First-principles data

AMSET (on r2SCAN's bands) run on hexagonal In2CaP2 (P63/mmc, No. 194), light: sun, lifetime: 1, gap: HSE06, bands: semilocal finished: electron mobility (μ_e) of the cell's absorber = 253.5 cm² V⁻¹ s⁻¹, hole mobility (μ_h) of the cell's absorber = 329.0 cm² V⁻¹ s⁻¹